the study of a defect (r2SCAN, against HSE06's band edges) gives the P_i defect in Al5C3N (P63/mmc, hexagonal) an E_form (mid-gap Fermi level, growth conditions favoring the defect) of 4.03 eV and a midgap interstitial formation energy E_form relative to the elemental phase of 2.93 eV.
the study of a defect (r2SCAN+rVV10, against HSE06's band edges) gives the H_i defect in Mo2HgSe4 (P-3m1, trigonal) an E_form (mid-gap Fermi level, growth conditions favoring the defect) of 1.68 eV.
the study of a defect (r2SCAN, against HSE06's band edges) gives the N_O defect in Al4AuCu3O8 (R-3m, rhombohedral) an E_form (mid-gap Fermi level, growth conditions favoring the defect) of 3.15 eV.
the study of a defect (r2SCAN, against HSE06's band edges) gives interstitial Cu in Ba3Ga3NbSi2O14 (P321) an E_form (mid-gap Fermi level, growth conditions favoring the defect) of 1.89 eV and a Cu_i formation energy (EF at midgap, elemental Cu reference) of 1.89 eV.
the study of a defect (r2SCAN, against HSE06's band edges) predicts that the Cu_i defect in Al2SeO6 (P42/mnm, tetragonal) has an E_form (mid-gap Fermi level, growth conditions favoring the defect) of 4.68 eV and a Cu_i formation energy (EF at midgap, elemental Cu reference) of 3.20 eV.
the study of a defect (r2SCAN, against HSE06's band edges) gives Fe on Si's site in 6H-SiC (P63mc) an E_form (mid-gap Fermi level, growth conditions favoring the defect) of 3.28 eV.
the study of a defect (r2SCAN, against HSE06's band edges) predicts that the Ga_Ge defect in ordered Sn0.25Ge0.5Si0.25 (I-42d, tetragonal) has an E_form (mid-gap Fermi level, growth conditions favoring the defect) of -0.03 eV.
the study of a defect (r2SCAN, against HSE06's band edges) gives the Ta_Mo defect in β′-MoO3 (P21/c, monoclinic) an E_form (mid-gap Fermi level, growth conditions favoring the defect) of 1.66 eV.
the study of a defect (r2SCAN, against HSE06's band edges) gives the H_i defect in Au2ZnSiTe4 (I-4, tetragonal) an E_form (mid-gap Fermi level, growth conditions favoring the defect) of 1.51 eV.
the study of a defect (r2SCAN, against HSE06's band edges) predicts that N on O's site in Be2GeO4 (R-3) has an E_form (mid-gap Fermi level, growth conditions favoring the defect) of 2.94 eV.
the study of a defect (r2SCAN, against HSE06's band edges) gives the Si_Se defect in ordered Mg0.25Zn0.75Se (P-43m, cubic) an E_form (mid-gap Fermi level, growth conditions favoring the defect) of 2.81 eV.
the study of a defect (r2SCAN, against HSE06's band edges) predicts that interstitial H in orthorhombic BaSi2 (Pnma) has an E_form (mid-gap Fermi level, growth conditions favoring the defect) of 1.06 eV.
the study of a defect (r2SCAN, against HSE06's band edges) predicts that the Li_Be defect in SnBeP2 (I-42d, tetragonal) has an E_form (mid-gap Fermi level, growth conditions favoring the defect) of 0.87 eV.
the study of a defect (r2SCAN, against HSE06's band edges) predicts that the Mo_Al defect in AlZn2O2N (Cmc21, orthorhombic) has an E_form (mid-gap Fermi level, growth conditions favoring the defect) of 2.02 eV.